Calculated properties

[r2SCAN+rVV10] Cs2 Cu1 Se2 [C2/m, no. 12]: convex hull distance ΔE_hull = 33 meV/atom, crystal binding energy relative to isolated atoms = 3.16 eV atom⁻¹, D(EF) = 0.36 per eV per atom, Sommerfeld parameter γ from the bare DOS at EF = 4.20 mJ/(mol K²), density = 4.86 g/cm³
[DFT-r2SCAN] Fe1 Ta2 W1 [P4/mmm, no. 123]: convex hull distance ΔE_hull = 54 meV/atom, crystal binding energy relative to isolated atoms = 7.18 eV atom⁻¹, D(EF) = 0.63 per eV per atom, Sommerfeld parameter γ from the bare DOS at EF = 5.92 mJ/(mol K²), density = 15.88 g/cm³, formation energy per atom including spin-orbit coupling = -0.050 eV atom⁻¹
[DFT-r2SCAN] Ca2 Mn12 P7 [P-6, no. 174]: convex hull distance ΔE_hull = 27 meV/atom, crystal binding energy relative to isolated atoms = 3.85 eV atom⁻¹, D(EF) = 0.50 per eV per atom, Sommerfeld parameter γ from the bare DOS at EF = 24.6 mJ/(mol K²), density = 5.23 g/cm³
[DFT-r2SCAN] Pt5 W1 [P-62m, no. 189]: convex hull distance ΔE_hull = 73 meV/atom, crystal binding energy relative to isolated atoms = 6.24 eV atom⁻¹, D(EF) = 1.03 per eV per atom, Sommerfeld parameter γ from the bare DOS at EF = 14.58 mJ/(mol K²), density = 21.02 g/cm³, formation energy per atom including spin-orbit coupling = -0.157 eV atom⁻¹
[DFT-r2SCAN] Hf2CoZn [P4/mmm]: convex hull distance ΔE_hull = 29 meV/atom, crystal binding energy relative to isolated atoms = 5.03 eV atom⁻¹, D(EF) = 0.81 per eV per atom, Sommerfeld parameter γ from the bare DOS at EF = 7.68 mJ/(mol K²), density = 11.86 g/cm³, formation energy per atom including spin-orbit coupling = -0.303 eV atom⁻¹
[DFT-r2SCAN] B2 Rh5 [C2/c, no. 15]: convex hull distance ΔE_hull = 36 meV/atom, crystal binding energy relative to isolated atoms = 5.89 eV atom⁻¹, D(EF) = 0.98 per eV per atom, Sommerfeld parameter γ from the bare DOS at EF = 16.10 mJ/(mol K²), density = 10.91 g/cm³
[DFT-r2SCAN] Al1 Ga2 Sc2 [P4/mbm, no. 127]: convex hull distance ΔE_hull = 0.0 meV/atom, crystal binding energy relative to isolated atoms = 4.13 eV atom⁻¹, D(EF) = 0.54 per eV per atom, Sommerfeld parameter γ from the bare DOS at EF = 6.30 mJ/(mol K²), density = 4.57 g/cm³
[DFT-r2SCAN] Ba1 Rh5 Sb3 [Cmcm, no. 63]: convex hull distance ΔE_hull = 0.0 meV/atom, crystal binding energy relative to isolated atoms = 4.70 eV atom⁻¹, D(EF) = 0.49 per eV per atom, Sommerfeld parameter γ from the bare DOS at EF = 10.44 mJ/(mol K²), density = 9.16 g/cm³, formation energy per atom including spin-orbit coupling = -0.593 eV atom⁻¹
[DFT-r2SCAN] Fe1 Pd5 Pt6 [Cmmm, no. 65]: convex hull distance ΔE_hull = 4 meV/atom, crystal binding energy relative to isolated atoms = 5.07 eV atom⁻¹, D(EF) = 0.94 per eV per atom, Sommerfeld parameter γ from the bare DOS at EF = 26.5 mJ/(mol K²), density = 16.32 g/cm³, formation energy per atom including spin-orbit coupling = -0.125 eV atom⁻¹
[DFT-r2SCAN] Ag2 Ba5 O1 Pt1 [Cmc2₁, no. 36]: convex hull distance ΔE_hull = 52 meV/atom, crystal binding energy relative to isolated atoms = 3.64 eV atom⁻¹, D(EF) = 0.53 per eV per atom, Sommerfeld parameter γ from the bare DOS at EF = 11.25 mJ/(mol K²), density = 5.58 g/cm³, formation energy per atom including spin-orbit coupling = -0.905 eV atom⁻¹
[r2SCAN+rVV10] As1 Sb1 Se2 Sn4 [P2/m, no. 10]: convex hull distance ΔE_hull = 83 meV/atom, crystal binding energy relative to isolated atoms = 3.33 eV atom⁻¹, D(EF) = 0.57 per eV per atom, Sommerfeld parameter γ from the bare DOS at EF = 10.72 mJ/(mol K²), density = 6.59 g/cm³, formation energy per atom including spin-orbit coupling = -0.178 eV atom⁻¹
[DFT-r2SCAN] Mg2ZrPt [Cmcm]: convex hull distance ΔE_hull = 81 meV/atom, crystal binding energy relative to isolated atoms = 4.26 eV atom⁻¹, D(EF) = 0.56 per eV per atom, Sommerfeld parameter γ from the bare DOS at EF = 5.28 mJ/(mol K²), density = 7.00 g/cm³, formation energy per atom including spin-orbit coupling = -0.562 eV atom⁻¹
[DFT-r2SCAN] MgSi23 [Pm-3n]: convex hull distance ΔE_hull = 128 meV/atom, crystal binding energy relative to isolated atoms = 4.43 eV atom⁻¹, D(EF) = 0.06 per eV per atom, Sommerfeld parameter γ from the bare DOS at EF = 3.1 mJ/(mol K²), density = 2.10 g/cm³
[DFT-r2SCAN] cubic palladium diselenide (PdSe2): convex hull distance ΔE_hull = 43 meV/atom, crystal binding energy relative to isolated atoms = 3.33 eV atom⁻¹, D(EF) = 0.60 per eV per atom, Sommerfeld parameter γ from the bare DOS at EF = 4.23 mJ/(mol K²), density = 7.24 g/cm³; vs experiment: PdSe2 (distorted pyrite-type orthorhombic, Pbca): density = 6.77 g/cm³
[r2SCAN+rVV10] Cs6PdBi2 [R-3m]: convex hull distance ΔE_hull = 74 meV/atom, crystal binding energy relative to isolated atoms = 1.98 eV atom⁻¹, D(EF) = 0.09 per eV per atom, Sommerfeld parameter γ from the bare DOS at EF = 1.89 mJ/(mol K²), density = 5.27 g/cm³, formation energy per atom including spin-orbit coupling = -0.397 eV atom⁻¹
[DFT-r2SCAN] Cu1 Ga2 Zr1 [P4/mmm, no. 123]: convex hull distance ΔE_hull = 23 meV/atom, crystal binding energy relative to isolated atoms = 4.29 eV atom⁻¹, D(EF) = 0.32 per eV per atom, Sommerfeld parameter γ from the bare DOS at EF = 3.00 mJ/(mol K²), density = 7.64 g/cm³